Computed values

RbGaH4 in F-43m
functional: PBEsol
unit cell volume (24 atoms): 408.0 Å³

PbSiGe2 in Pmm2
functional: PET-OMAD-S (machine-learned potential)
unit cell volume: 104.1 Å³
number of atoms in the cell: 4
volume per atom: 26.03 Å³

CaC2 in I4/mmm
functional: LDA
unit cell volume (6 atoms): 88.68 Å³

Ta6NbC7 in Immm
functional: r²SCAN
unit cell volume (Z = 2): 311.5 Å³

MnFeAs in Pnma
functional: r²SCAN
unit cell volume: 174.1 Å³
number of atoms in the cell: 12
volume per atom: 14.51 Å³

CoNiSi4 in R-3m
functional: SevenNet-0 (machine-learned potential)
unit cell volume (hexagonal axes, Z = 3): 235.9 Å³

Na2AlSi3O8(OH) in P-1
functional: r²SCAN
unit cell volume (32 atoms): 397.4 Å³

Li2MgSnTe4 in I-4
functional: MACE-MPA-0 (machine-learned potential)
unit cell volume: 536.6 Å³
number of atoms in the cell: 16